| formula | symmetry | system | method | remark | result | experimental value |
|---|---|---|---|---|---|---|
| tetragonal Ag2ScSn | P4/mmm | - | PBEsol | - | volume per atom 19.2 A^3/atom | - |
| tetragonal In5Sc4 | I4/mmm | - | r²SCAN | - | volume per atom 23.0 A^3/atom | - |
| hexagonal Ge3Ni5 | P63/mcm | - | r²SCAN | - | enthalpy of formation -0.19 eV atom⁻¹ | - |
| TaIr3Ga2 | P4/mmm | - | r²SCAN | - | enthalpy of formation -0.58 eV atom⁻¹ | - |
| BiCu6S6 | Cm | - | r²SCAN | - | ħω_p 2.61 eV; r.m.s. Fermi speed 2.91 ×10⁵ m/s; ρ0λ product 21.8 ×10⁻¹⁶ Ω m²; smallest intraband plasma frequency 1.54 eV; maximum plasma frequency 3.45 eV; resistivity–mean free path product along the best axis 12.5 ×10⁻¹⁶ Ω m² | - |
| D022 titanium trialuminide | - | - | optB86b-vdW | - | enthalpy of formation -0.40 eV atom⁻¹ | formation enthalpy = -34 kcal/mol |
| rhombohedral Cl6PbPu | R-3 | - | r2SCAN+U | - | energy above the convex hull 11 meV per atom; crystallographic density Dx 4.47 g/cc | - |
| orthorhombic AuIrMnPt | Pmmm | - | HSE06 | not the ground state | lowest q = 0 optical phonon frequency ν_opt (minus sign if imaginary) 87.82 cm⁻¹ | - |
| 4H-carborundum | - | Ti interstitial (Ti_{i}) | DD-RSH-CAM | - | charge-state transition level (+/0) referenced to the VBM 3.05 eV; charge-state transition level (+/0) under the CBM 0.31 eV | - |
| hexagonal B3Ru2 | P63/mmc | T = 600 K | r²SCAN | metallic, and in good metals electrons carry most of the heat; by r2SCAN, their part is 140 W/(m K) at 300 K; the lattice part leaves out scattering by electrons, so may be too high | a-axis lattice thermal conductivity 41 W/(m K); κ_lat (b axis) 41 W/(m K); lattice thermal conductivity along the c axis 39 W/(m K) | - |
| hexagonal NbN (10-10)/monoclinic Al2O3 (100) | - | - | r2SCAN+rVV10 with HSE06 band edges | this method failed a lab check: a barrier's change between two metals on one substrate | n-type Schottky barrier 3.84 eV; p-type Schottky barrier 2.80 eV | - |
| tetragonal Au6BiZn | P4/mmm | - | r²SCAN | - | interband part of Im ε(ω) at a photon energy of 3 eV 7.8; interband part of Im ε(ω) at a photon energy of 5 eV 5.5 | - |
| hexagonal BBi3O9Te | P63 | T = 600 K | r²SCAN | - | lattice thermal conductivity κL 1.4 W/(m K); lattice contribution to thermal conductivity in the isotopically pure limit 1.4 W/(m K); lattice thermal conductivity κL for 100 nm grains 1.2 W/(m K); thermal diffusivity due to phonons 0.51 mm²/s; volumetric heat capacity at constant volume 2.68 MJ/(m³ K); heat-capacity-weighted anharmonic linewidth-to-frequency ratio in percent 5.5 | - |
| cubic Ru7V | Fm-3m | - | PBEsol | - | isotropic aggregate VP 6.900 km s⁻¹; shear sound speed (polycrystalline) 3.884 km s⁻¹; ΘD (elastic) 542.6 K | - |
| CdI2-type SiS2 | P-3m1 | -0.5% uniaxial strain along [11-20] | r2SCAN0 | - | calculated Eg 3.17 eV | - |
| tetragonal Al4Ge2NiY2 | I4/mmm | - | r²SCAN | - | wavelength of the dip in R(λ) 560 nm; reflectance at the dip 46 % | - |